Simulation summary

## Ag-Ga compound Ag$_{7}$Ga [Fmmm]
r²SCAN results
density: 10.02 g cm⁻³
average nearest-neighbor distance: 2.855 angstrom
lattice parameter along the a axis: 5.794 angstrom
unit-cell parameter b: 8.176 angstrom
lattice constant c: 11.54 angstrom
average of the 12 shortest interatomic distances from the Ga site: 2.879 angstrom

## FH$_{2}$MgRb [P4/mmm]
r²SCAN results
in-plane (ab) electron effective mass: 0.36 m_e
electron effective mass along [001]: 0.71 m_e

## Lu$_{6}$N$_{3}$OS$_{2}$ [C2/m]
GGA-PBEsol results
volume: 14.8 Å^3/atom

## Fr-Na-Bi compound Fr$_{2}$NaBi [P6$_{3}$/mmc]
r2SCAN+rVV10 results
CBM effective mass: 0.10 m_e